First-principles data

| formula | space group | functional | remark | result |
|---|---|---|---|---|
| Cs3YAc2Se6 | C2/m | r2SCAN+rVV10 | - | Vzz at the Y nucleus 0.98 ×10²¹ V/m²; η of the EFG at Y 0.26; Vzz at the Ac nucleus 13.0 ×10²¹ V/m²; η of the EFG at Ac 0.04 |
| HoPaS4 | P2/m | HSE06 | 4f levels left out | calculated smallest valence-to-conduction band separation at the same k-point 2.63 eV; calculated Eg^SOC 2.15 eV; calculated direct band gap with SOC 2.43 eV |
| Cu3K2Ge5O14 | No. 2 | Boltzmann equation in r2SCAN+U | without scattering by spins | κ_lat anisotropy (most conductive over least conductive direction) at T = 300 K calculated with r2SCAN+U 2.46; lattice thermal conductivity κl along the lowest-conductivity direction, calculated with r²SCAN+U at 300 K 1.27 W m-1 K-1; average lattice thermal conductivity at 300 K from the Boltzmann transport equation with r2SCAN+U 2.26 W m-1 K-1 |
| W3V4Ta | No. 47 | r2SCAN | - | reflectance at 450 nm 54 %; reflectance at 550 nm 55 %; reflectance at 633 nm 54 %; reflectance at 650 nm 54 % |